DFT results

r²SCAN+U gives triclinic copper metavanadate (CuV$_{2}$O$_{6}$) [#2] a volume of the unit cell (9 atoms) of 110.5 Å³ and a volume per atom of 12.28 Å³.
PBE+D3(BJ) gives monoclinic GaSbS$_{3}$ [#12] a volume of the unit cell of 456.2 Å³ and a number of formula units Z of 4.
DFT-PBEsol gives orthorhombic Zr$_{2}$S [#63] a volume of the unit cell of 236.7 Å³ and a number of atoms in the cell of 12.
DFT (r2SCAN) predicts that orthorhombic OsSbAs [#19] has a volume of the unit cell of 231.4 Å³ and a number of formula units Z of 4.
r²SCAN+rVV10 predicts that monoclinic CdI$_{2}$Cl$_{8}$ [#15] has a volume of the unit cell of 1294 Å³, a number of formula units Z of 4 and a volume per atom of 29.40 Å³.
DFT (r2SCAN) predicts that Mg2GaAs [Cm] has a volume of the unit cell of 347.4 Å³ and a number of atoms in the cell of 16.
PET-OMAD-S (machine-learned potential) predicts that B11 ZrAg [P4/nmm] has a volume of the unit cell (Z = 2) of 77.43 Å³.
DFT (r2SCAN) gives rhombohedral Pb$_{4}$Sb$_{2}$Te [#166] a volume of the unit cell (hexagonal axes) of 714.0 Å³, a number of formula units Z of 3 and a volume per atom of 34.00 Å³.